DFT results

According to DFT-PBEsol, CaScLi2Ga2 (P-3m1) has an electronic DOS in a window of about ±0.2 eV centered on the Fermi energy of 0.622 states/eV per atom, a VRH shear modulus G of 27.09 GPa, a Hill Young's modulus E_H of 66.77 GPa, a C11 of 99.71 GPa, a C12 of 25.26 GPa and a C13 of 15.67 GPa.
At the r2SCAN+rVV10 level, CdCN3H6I3 (Cc) shows a principal EFG component V_zz at the Cd site of 5.18 ×10²¹ V/m², a Cd quadrupolar asymmetry parameter η_Q of 0.77, a principal EFG component V_zz at the C site of 2.69 ×10²¹ V/m² and a C quadrupolar asymmetry parameter η_Q of 0.06.
At the DFT-r2SCAN level, Ba3ZrSnPbO9 (P3m1) shows a ΔE_f of -2.67 eV atom⁻¹.
According to DFT-r2SCAN, SrRhRuO6 (P312) (at 300 K) has a κ_L along a of 6.9 W m-1 K-1, a lattice contribution to the b-axis thermal conductivity of 6.9 W m-1 K-1 and a c-axis lattice thermal conductivity of 3.0 W m-1 K-1.
At the DFT-r2SCAN level, SrLaIr (P2_1/m) shows a shortest La–Ir distance of 2.90 Å and a shortest Sr–Ir distance of 3.04 Å.
According to DFT-HSE06, interstitial H in GeAsSe (Pnna) has a (+1/-1) transition level above the valence band of 1.74 eV and a (+1/-1) transition level below the conduction band of 0.57 eV.
According to PET-OMat-S (machine-learned potential), Ta4WCr (P4/mmm) has a VRH shear modulus G of 49.05 GPa, a Hill Young's modulus E_H of 136.4 GPa, a C11 of 310.7 GPa, a C12 of 158.8 GPa, a C13 of 161.0 GPa and a C33 of 291.9 GPa.
According to DFT-HSE06, CsIH6 (R-3m) has a strong optical absorption onset E_onset at 10 μm⁻¹ of 2.514 eV, a reflectance at 589 nm of 20.83 %, an index of refraction at 589 nm of 2.679, a k (589 nm) of 0.000, an index of refraction at 193 nm of 0.961 and a k (193 nm) of 1.786.
According to DFT-r2SCAN, AgMnAsS3 (P4322) has a number of electrons in occupied 4d states per Ag atom of 9.9, a mean energy of the filled silver 4d states measured from the valence band edge of -3.25 eV, a number of electrons in occupied 3d states per Mn atom of 5.3, a mean energy of the filled manganese 3d states measured from the valence band edge of -2.97 eV, a number of electrons in occupied 4s states per As atom of 1.8 and a mean energy of the filled arsenic 4s states measured from the valence band edge of -10.83 eV.
At the DFT-HSE06 level, BaLa2MnSe5 (I4/mcm) shows a computed bandgap of 1.66 eV.
According to r2SCAN+rVV10, In5Sn2Bi5 (C2/m) has a 44 component of the elastic stiffness tensor in Voigt notation of 6.3 GPa, a 55 component of the elastic stiffness tensor in Voigt notation of 16.7 GPa, a 66 component of the elastic stiffness tensor in Voigt notation of 2.3 GPa, a 15 component of the elastic stiffness tensor in Voigt notation of 1.2 GPa, a 25 component of the elastic stiffness tensor in Voigt notation of -8.4 GPa and a 35 component of the elastic stiffness tensor in Voigt notation of 10.8 GPa.
At the DFT-PBEsol level, Pt2AuTe6 (P-31m) shows a volume of 24.6 Å³ per atom.
At the r2SCAN+rVV10 level, KSmS2 (R-3m) (at 600 K) shows a median group speed of heat-carrying modes in the direction of best heat conduction of 1.8 km s⁻¹ and a κ-weighted median phonon lifetime for transport along the most conductive direction of 4.4 ps.
According to DFT-r2SCAN, the (100) surface of SrPtIn (Pnma) (ending in Sr over In) has a scalar surface stress ½ Tr f (positive if tensile) of 1.4 N/m.
According to DFT-r2SCAN, Ta3SiN4 (Pm-3m) (remark: has imaginary modes; without LO-TO splitting) has a highest phonon wavenumber at q = 0 (without LO–TO splitting) of 455 1/cm.
According to r2SCAN+rVV10, beta-GeS2 (P21/c) has a mean Ge Bader volume of 12.5 Å3 and a mean S Bader volume of 31.8 Å3.
According to DFT-r2SCAN, Mn3BiI3 (Pm) (remark: not the ground state; doubtful: it relaxed to a cell whose proportions differ from the given one's by over 8%) has a lowest optical phonon frequency at Γ (imaginary shown as negative) of 21.80 1/cm.
At the r2SCAN with HSE06 band edges level, a calcium substitutional on dysprosium (Ca(Dy)) in A-type Dy2O3 shows a non-4f unpaired-electron count for net charge +1 of 0.00, a non-4f unpaired-electron count for net charge 0 of 1 and a non-4f unpaired-electron count for net charge -1 of 0.00.
According to DFT-r2SCAN, Hf3WFe8 (R3m) has a bulk modulus B_0 of 171 GPa.
At the DFT-r2SCAN level, Ti4NbCo5 (P4/mmm) (at 4.5 GPa) shows an electronic DOS in a window of about ±0.2 eV centered on the Fermi energy of 0.582 states/eV per atom, a spin polarization near E_F of 63.15 % and a largest atomic spin magnetic moment of 1.527 Bohr magnetons.
At the DFT-r2SCAN level, W8Fe (I4/mmm) shows a number of electrons in occupied 5d states per W atom of 5.0, a DOS-weighted average of E − E_F over occupied W 5d states of -3.06 eV, a number of electrons in occupied 3d states per Fe atom of 6.6 and a DOS-weighted average of E − E_F over occupied Fe 3d states of -2.96 eV.
At the DFT-HSE06 level, MnAl2I6Br2 (C2/m) shows a computed bandgap of 3.80 eV.
At the r2SCAN+U level, BaLaCuCoO5 (P4mm) shows an energy above the convex hull of 0.0 meV per atom and a mass density of 6.60 g cm⁻³.
At the r2SCAN+rVV10 level, rock-salt NiO(100) covered by hexagonal Ti(0001) shows a d_min (film–substrate) of 1.96 Å.